Compound & Symmetry & System & Functional & Remark & Result \\
\hline
Sr$_{7}$Zr(BO$_{3}$)$_{6}$ & R$\bar{3}$ & at 300 K & r2SCAN & - & lattice thermal conductivity 1.1 W/(m K); isotopically pure lattice thermal conductivity 1.1 W/(m K); lattice thermal conductivity in 100 nm grains 1.0 W/(m K); lattice thermal diffusivity 0.51 mm²/s; isochoric heat capacity 2.14 MJ/(m³ K); heat capacity weighted anharmonic linewidth percent of frequency 5.2 \\
ScAlO$_{3}$(001) [Pnma] on an Y$_{3}$GaO$_{6}$(110) [Cmc2$_{1}$] substrate & - & - & r²SCAN+rVV10 & - & work of separation 2.37 J/m²; shortest distance across 1.89 Å; interface dipole 1.50 eV \\
orthorhombic BaPbO$_{3}$ & - & holes & r²SCAN+SOC & The undoped crystal's own electrons and holes change the coefficient by 10 μV/K or more up to 10¹⁸ per cm³ at 300 K, up to 10²⁰ at 600 K and up to 10²⁰ at 900 K, and the second set's often at heavier doping and lower temperature too. Those values, of which some even have their sign reversed, hang on the gap, and on giving electrons and holes the same relaxation time. r2SCAN usually makes a gap too narrow. HSE06 gives these bands a gap of 0.49 eV & Seebeck coefficient at 600 K (doping 1e+18 per cm³) -26 μV/K; Seebeck coefficient at 600 K (doping 1e+19 per cm³) 166 μV/K; Seebeck coefficient at 600 K (doping 1e+20 per cm³) 334 μV/K; Seebeck coefficient at 600 K (doping 1e+21 per cm³) 170 μV/K \\
ScGaSn$_{2}$ & P4/mmm & - & r2SCAN & - & plasma frequency 6.41 eV; rms Fermi velocity 9.25 ×10⁵ m/s; resistivity times mean free path 11.8 ×10⁻¹⁶ Ω m²; lowest plasma frequency 5.43 eV; highest plasma frequency 6.85 eV; resistivity times mean free path along best axis 10.5 ×10⁻¹⁶ Ω m² \\